Calculated properties

YCuSn (F-43m) by PBE => conventional cell volume 272.8 Å³, number of formula units Z 4
GaAlAs2 (P3m1) by PBE => conventional cell volume 94.64 Å³, number of formula units Z 1
FePTe (P21/c) by r2SCAN+rVV10 => conventional cell volume 196.9 Å³, number of formula units Z 4, volume per atom 16.41 Å³
K2SeCl4I2 (I4/mmm) by r2SCAN => conventional cell volume 577.7 Å³, number of formula units Z 2
CaYPt4Zn2 (P-6m2) by PBEsol => conventional cell volume 146.5 Å³, number of formula units Z 1
Ti9Al5N5 (P3m1) by r2SCAN+rVV10 => conventional cell volume (19 atoms) 243.4 Å³
Fr2KAmCl6 (Fm-3m) by r2SCAN+rVV10 => conventional cell volume (Z = 4) 1419 Å³
metallic rhodium (Rh) (Im-3m) by MEAM (force field) => conventional cell volume (2 atoms) 28.76 Å³, volume per atom 14.38 Å³
Na2Fe2Se3S (C2) by r2SCAN+rVV10 => conventional cell volume (16 atoms) 398.6 Å³, volume per atom 24.91 Å³
TaAu3Zn2 (P4/mmm) by HSEsol => conventional cell volume 95.33 Å³, number of atoms in the cell 6
MgSnSe2 (R-3m) by LDA => conventional cell volume (hexagonal axes, Z = 3) 281.8 Å³
Y5Cu4Ga (P4/mmm) by r2SCAN => conventional cell volume 211.9 Å³, number of formula units Z 1